DFT results

## Hg2Ce in P6/mmm, no. 191
r2SCAN meta-GGA results
Ce magnetic moment: 1.24 μ_B

## MnCuSe2 in P-42m, no. 111
r2SCAN meta-GGA results
Mn magnetic moment: 3.99 μ_B
Se magnetic moment: -0.09 μ_B